Simulation summary

With r²SCAN+rVV10, we obtain for P4/nmm LaOCl(001) on Fm-3m Pd(100) (remark: this method missed its lab check) a bulk static dielectric constant of the film material along the film normal of 10.5 and a bulk ε_∞ of the film material along the surface normal of 3.95. Calculations on AgMgP₂O₇ (space group C2) with r2SCAN yield a Neel temperature of 28 K, a T_ord (mean field) of 47 K, a Weiss temperature θ_W of -43 K, an energy width of the spin-wave spectrum of 25 meV, a maximum magnon velocity of 18 km s⁻¹ and a lowest magnon velocity of 2.3 km s⁻¹. With PBEsol, we obtain for tin silver germanide (SnAgGe) (space group F4̄3m) (remark: doubtful) a mean carrier speed at the Fermi energy of 9.103 10⁵ m/s. With r2SCAN, we obtain for intermetallic MnFeRhAl (space group P4̄m2) a Mn 3d orbital occupancy per atom of 5.5, a Mn 3d-band center vs. E_F (occupied states) of -3.09 eV, a Fe 3d orbital occupancy per atom of 6.8, a Fe 3d-band center vs. E_F (occupied states) of -2.43 eV, a Rh 4d orbital occupancy per atom of 8.5 and a Rh 4d-band center vs. E_F (occupied states) of -3.19 eV. Calculations on intermetallic LuHfIr₂ (space group P4/mmm) with r2SCAN yield a magnetization M of 0.00 μB per atom. Calculations on low cristobalite (SiO₂) (strained +1.5% in shear between [001] and [110]) with CHGNet 0.3.0 (machine-learned potential) yield a strain energy of 0.652 meV/atom and a shear stress component of 0.891 GPa. Calculations on Li4PbMnO6 (space group C2) with r²SCAN+U yield a magnetization M of 0.00 μB per atom. Calculations on NdGa₂ (0001) [P6/mmm] on a Bi₂GeTe₄ (0001) [R3̄m] substrate with r²SCAN+rVV10 yield a shortest interatomic distance across the interface of 3.23 Å and an interface dipole (ID) of -0.793 eV.